First-principles data

Ba₂GeSn (C2, no. 5)
functional: HISS
volume of the unit cell: 290.3 Å³
number of formula units Z: 2

IrMnNiTa (Pmmm, no. 47)
functional: DFT-PBEsol
volume of the unit cell (4 atoms): 52.72 Å³

ZrMn2Zn3 (P4/mmm)
functional: DFT-r2SCAN
volume of the unit cell: 93.76 Å³
number of formula units Z: 1

As₃Ga₄N (P4̄3m, no. 215)
functional: SCAN
volume of the unit cell: 155.4 Å³
number of formula units Z: 1

Li₂Sb₄SnSr₃ (I4̄2d, no. 122)
functional: DFT-r2SCAN
volume of the unit cell: 1162 Å³
number of formula units Z: 4
volume per atom: 29.05 Å³

CGeSnTa (Pmm2, no. 25)
functional: MACE-MPA-0 (machine-learned potential)
remark: doubtful: it relaxed to a cell whose proportions differ from the given one's by over 8%
volume of the unit cell: 79.34 Å³
number of atoms in the cell: 4

TiNb3Co8 (P-4m2)
functional: MACE-MPA-0 (machine-learned potential)
volume of the unit cell: 152.5 Å³
number of formula units Z: 1

GeMnO₄Zn (Pnma, no. 62)
functional: r2SCAN+U
volume of the unit cell: 329.0 Å³
number of formula units Z: 4

NbSiAs (P4/nmm)
functional: MACE-MPA-0 (machine-learned potential)
volume of the unit cell: 98.64 Å³
number of atoms in the cell: 6
volume per atom: 16.44 Å³

As₂CaMg₂O₈ (P3̄, no. 147)
functional: DFT-PBEsol
volume of the unit cell (13 atoms): 190.3 Å³

C₃Hf₄N (Pm3̄m, no. 221)
functional: BEEF-vdW
volume of the unit cell: 98.67 Å³
number of atoms in the cell: 8

lutetium dititanate (C2/m, no. 12)
functional: DFT-r2SCAN
volume of the unit cell (22 atoms): 311.9 Å³

AgPd₅Se (P4/mmm, no. 123)
functional: PET-OMat-S (machine-learned potential)
volume of the unit cell (Z = 1): 116.2 Å³

IrMoO₅ (P2₁/c, no. 14)
functional: r2SCAN+rVV10
volume of the unit cell (Z = 4): 315.3 Å³

PrMo6S8 (R-3)
functional: DFT-r2SCAN
volume of the unit cell (hexagonal axes, Z = 3): 840.6 Å³

Cd2BeS2Se (P3m1)
functional: PET-OMat-S (machine-learned potential)
volume of the unit cell: 139.2 Å³
number of formula units Z: 1
volume per atom: 23.20 Å³